{"compound": "bobierrite (Mg3(PO4)2·8H2O)", "method": "r2SCAN with spin–orbit coupling", "electronic band gap at the r2SCAN+SOC level [eV]": 5.80}
{"compound": "BaSr2CdBr8", "space_group": "P2/m", "method": "r2SCAN with spin–orbit coupling", "electronic band gap at the r2SCAN+SOC level [eV]": 3.67}
{"compound": "TlZnSbF6", "space_group": "P3", "method": "r2SCAN with spin–orbit coupling", "electronic band gap at the r2SCAN+SOC level [eV]": 4.38}
{"compound": "elpasolite Cs2NaYBr6", "method": "r2SCAN with spin–orbit coupling", "electronic band gap at the r2SCAN+SOC level [eV]": 4.60}
{"compound": "AgAlGeTe4", "space_group": "I-4", "method": "r2SCAN with spin–orbit coupling", "electronic band gap at the r2SCAN+SOC level [eV]": 0.49}
{"compound": "Rb2HgCl2F2", "space_group": "I4/mmm", "method": "r2SCAN with spin–orbit coupling", "electronic band gap at the r2SCAN+SOC level [eV]": 2.62}
{"compound": "LiAuS", "space_group": "Fddd", "method": "r2SCAN with spin–orbit coupling", "electronic band gap at the r2SCAN+SOC level [eV]": 1.47}
{"compound": "RuTa2(P2O7)3", "space_group": "P2_1/c", "method": "r2SCAN with spin–orbit coupling", "electronic band gap at the r2SCAN+SOC level [eV]": 0.32}